Computed values

Crystal & Symmetry & Theory & Mean linear thermal expansion at 300 K by r2SCAN [10⁻⁶/K] & Mean linear thermal expansion from 300 to 1000 K by r2SCAN [10⁻⁶/K] & Mean Grüneisen parameter at 300 K by r2SCAN & Thermal pressure coefficient at 300 K by r2SCAN [MPa/K] \\
\hline
MgEu3Si2O8 & C2/c, no. 15 & r²SCAN, quasi-harmonic to first order & 12.3 & 13.5 & 1.66 & 3.98 \\
DyPt3Ga2 & P63/mmc & r²SCAN, quasi-harmonic to first order & 11.5 & 11.8 & 2.19 & 5.18 \\
MgIrSn intermetallic & F-43m, no. 216 & r²SCAN, quasi-harmonic to first order & 9.3 & 9.8 & 1.60 & 3.13 \\